First-principles data

formula  space group  method  remark  result
Co1 Ir1 Mo4 Ta1 W1  Pmm2  hybrid DFT (HSE06)  another spin order may be lower  magnetic moment 3.28 μB per formula unit
Rh1 S1 Sb1  P2₁3  r2SCAN+rVV10  -  net magnetic moment 0.00 μB/formula unit
L12 Fe₃Ga  -  DFT-PBEsol  -  total spin moment 6.83 μB/formula unit
Ca2 Si1  Pbcm  DFT (r2SCAN)  -  net moment 0.00 μB/formula unit
Co1 Fe1 Ni1  P3m1  DFT (r2SCAN)  another spin order may be lower  magnetic moment per formula unit 5.24 μB
Au1 Cu1 Fe2 O4  P6̄m2  SCAN+rVV10  another spin order may be lower  total spin moment 9.91 μB/formula unit
Ni5 Pt1  P6̄2m  WC  -  net magnetic moment per formula unit 3.56 μB
La1 Na2 O2  P3̄m1  r2SCAN+rVV10  -  net magnetic moment per formula unit 0.00 μB
Hg1 Te1  P3₂21  HSE06+D3  -  total spin moment 0.00 μB per formula unit
Mg2Ti3O8  P63mc  DFT (r2SCAN)  -  net moment 0.00 μB per formula unit
cubic perovskite SrRuO₃  -  DFT-PBEsol  doubtful  net moment 1.54 μB/formula unit
Ge1 Ni6 Sb1  P6̄m2  DFT (r2SCAN)  -  total spin moment 0.00 μB per formula unit
Cr1 Mg6 N5  P6₃/mcm  DFT (r2SCAN)  -  net magnetic moment per formula unit 0.00 μB
F5 Fe1 K2  C2/m  DFT (r2SCAN)  -  total magnetic moment per formula unit 0.00 μB
RhAs4  P21/c  r2SCAN+rVV10  -  magnetic moment per formula unit 0.00 μB
CsNa2Hf6N9  C2/m  DFT (r2SCAN)  -  total spin moment 0.00 μB per formula unit
Pd4Au3In  I4/mmm  DFT (r2SCAN)  -  magnetic moment 0.00 μB/formula unit
Be3 Te4 Zn1  P4̄3m  DFT (r2SCAN)  -  total magnetic moment 0.00 μB/formula unit
Rb4Mn2O5  C2/c  DFT (r2SCAN)  another spin order may be lower  total magnetic moment 8.00 μB/formula unit
F2 H1 Li1  R3̄m  vdW-DF-cx  -  magnetic moment per formula unit 0.00 μB
Br1 C8 K1  Pmmm  r2SCAN+rVV10  -  total magnetic moment per formula unit 0.00 μB
GaSi3  P-1  DFT (r2SCAN)  -  total magnetic moment 0.00 μB per formula unit
Al2 Si4 Sr3  P6̄2m  DFT (r2SCAN)  -  net moment per formula unit 0.00 μB
ScMn2Zn4  I4/mmm  HISS  not the ground state  total spin moment 7.87 μB per formula unit